{"formula": "Yb₂LuNbO₆", "sg": "P2₁/c, No. 14", "xc": "r2SCAN meta-GGA", "magnetization M [Bohr magnetons per atom]": 0.00}
{"formula": "Sc5Zr", "sg": "Amm2", "xc": "r2SCAN meta-GGA", "magnetization M [Bohr magnetons per atom]": 0.04}
{"formula": "ZnInGeAs3", "sg": "I-42d", "xc": "r2SCAN meta-GGA", "magnetization M [Bohr magnetons per atom]": 0.00}
{"formula": "ZrV₄Ru₅", "sg": "P4/mmm, No. 123", "xc": "r2SCAN meta-GGA", "magnetization M [Bohr magnetons per atom]": 0.00}
{"formula": "CuFe(PO₄)₂", "sg": "R3, No. 146", "xc": "r2SCAN+U", "magnetization M [Bohr magnetons per atom]": 0.08}
{"formula": "monoclinic wolframite-type copper tungstate", "case": "+3% biaxial (010) strain at constant perpendicular cell length", "xc": "DFT (PBEsol)", "remark": "not the ground state", "magnetization M [Bohr magnetons per atom]": 0.16}
{"formula": "CaZnSiO₄·H₂O", "sg": "Cc, No. 9", "xc": "r2SCAN meta-GGA", "magnetization M [Bohr magnetons per atom]": 0.00}
{"formula": "Fe₉Co₂Mn", "sg": "P4/mmm, No. 123", "xc": "DFT-LDA", "magnetization M [Bohr magnetons per atom]": 2.22}
{"formula": "Ru₄Zn₃", "sg": "I4/mmm, No. 139", "xc": "r2SCAN meta-GGA", "magnetization M [Bohr magnetons per atom]": 0.00}
{"formula": "Li4CoGeO6", "sg": "C2", "xc": "r2SCAN+U", "magnetization M [Bohr magnetons per atom]": 0.08}
{"formula": "Mn₄HgSeTe₄", "sg": "I4̄, No. 82", "xc": "DFT (PBEsol)", "remark": "not the ground state", "magnetization M [Bohr magnetons per atom]": 1.96}
{"formula": "MnZrGeN₃", "sg": "P1, No. 1", "xc": "r2SCAN meta-GGA", "magnetization M [Bohr magnetons per atom]": 0.10}
{"formula": "Ac5Mo2O12", "sg": "C2/m", "xc": "r2SCAN+U", "magnetization M [Bohr magnetons per atom]": 0.00}
{"formula": "TiTa₂Nb₂Ni₁₄Te", "sg": "P4̄m2, No. 115", "xc": "r2SCAN meta-GGA", "magnetization M [Bohr magnetons per atom]": 0.00}
{"formula": "Cs₂VF₄", "sg": "I4/mmm, No. 139", "xc": "r2SCAN meta-GGA", "remark": "not the ground state", "magnetization M [Bohr magnetons per atom]": 0.43}
{"formula": "GdNiSb₂", "sg": "P4/nmm, No. 129", "xc": "EV93", "magnetization M [Bohr magnetons per atom]": 1.76}
{"formula": "Rb₂IrClBr₅", "sg": "I4mm, No. 107", "xc": "HSE12", "magnetization M [Bohr magnetons per atom]": 0.11}
{"formula": "C₉H₆Cu₃O₉", "sg": "P2₁/m, No. 11", "xc": "r2SCAN+rVV10", "magnetization M [Bohr magnetons per atom]": 0.04}
{"formula": "Co₂Pd₂Ni₃ (110)", "sg": "Imm2, No. 44", "case": "10.4-Å-thick slab", "xc": "r2SCAN meta-GGA", "magnetization M [Bohr magnetons per atom]": 0.99}
{"formula": "Mn3(BO3)2", "sg": "Pnnm", "xc": "HSE06 hybrid DFT", "magnetization M [Bohr magnetons per atom]": 0.00}
{"formula": "Fe₃Ir", "sg": "Pm3̄n, No. 223", "xc": "HSE06 hybrid DFT", "magnetization M [Bohr magnetons per atom]": 2.51}
{"formula": "SrPdPuSe3", "sg": "Cmcm", "xc": "r2SCAN meta-GGA", "magnetization M [Bohr magnetons per atom]": 0.67}
{"formula": "Fe₂RhBO₆", "sg": "P2₁2₁2₁, No. 19", "xc": "r2SCAN+U", "magnetization M [Bohr magnetons per atom]": 0.00}
{"formula": "InBi₃", "sg": "P3̄m1, No. 164", "xc": "r2SCAN+rVV10", "magnetization M [Bohr magnetons per atom]": 0.00}